Simulation summary

1. Li₁₂PtMo₅O₂₄ (P1): HSE06 average volume per atom 13 Å^3/atom
2. Hf8Pd3Cu (P4/mmm): r²SCAN average volume per atom 19 Å^3/atom
3. Ba₃Se₂Po (P3̄m1): r²SCAN average volume per atom 40 Å^3/atom
4. Nb₅Ga (P2/m), -0.75% uniaxial strain along [100]: r2SCAN+D3(BJ) average volume per atom 17 Å^3/atom